Calculated properties

HSE06+D3 predicts that GeIBr (R3̄m) has a conventional cell volume (hexagonal axes, Z = 6) of 563.2 Å³ and a volume per atom of 31.29 Å³.

r2SCAN gives Ti₆C₂O (P4₂/mnm) a conventional cell volume of 229.8 Å³, a number of formula units Z of 2 and a volume per atom of 12.77 Å³.

SevenNet-l3i5 (machine-learned potential) predicts that Fe₅Co₄Ni (P4/mmm) has a conventional cell volume (Z = 1) of 113.2 Å³ and a volume per atom of 11.32 Å³.

PBEsol gives PtCo₈ (I4/mmm) a conventional cell volume of 197.6 Å³ and a number of formula units Z of 2.

PET-OMat-S (machine-learned potential) predicts that Hf₆AlGaN₂ (Amm2) has a conventional cell volume of 332.9 Å³, a number of formula units Z of 2 and a volume per atom of 16.65 Å³.

PBEsol predicts that LiCa₂NTe (P4/mmm) has a conventional cell volume of 98.75 Å³, a number of atoms in the cell of 5 and a volume per atom of 19.75 Å³.

BEEF-vdW predicts that LuRh₂ Laves phase has a conventional cell volume (Z = 8) of 424.1 Å³.

r2SCAN+rVV10 gives CrAg₅ (Cmmm) a conventional cell volume of 201.9 Å³ and a number of atoms in the cell of 12.

r2SCAN gives B20 RuSi a conventional cell volume of 104.1 Å³ and a number of formula units Z of 4.

optB88-vdW predicts that HgIn₂Te₄ (P4̄2m) has a conventional cell volume of 260.9 Å³ and a number of formula units Z of 1.

PET-OMat-S (machine-learned potential) gives SiGe₇ (R3) a conventional cell volume (hexagonal axes) of 511.7 Å³ and a number of formula units Z of 3.

r2SCAN predicts that B1 TiC has a conventional cell volume of 81.04 Å³, a number of atoms in the cell of 8 and a volume per atom of 10.13 Å³.

r2SCAN gives PaGeO₄Cl (C2/m) a conventional cell volume of 452.2 Å³, a number of formula units Z of 4 and a volume per atom of 16.15 Å³.

rev-vdW-DF2 predicts that 1T-PtS₂ (P3̄m1) has a conventional cell volume of 54.37 Å³ and a number of atoms in the cell of 3.

PBE predicts that Hf₆O₉N₂ (P1) has a conventional cell volume of 213.2 Å³, a number of formula units Z of 1 and a volume per atom of 12.54 Å³.

r2SCAN gives Cu₃Si (Imm2) a conventional cell volume (Z = 2) of 93.36 Å³.